According to r²SCAN+U, the (121) facet of orthorhombic ScNdO₃ (Pnma) has a specific surface energy of 1.34 J m-2.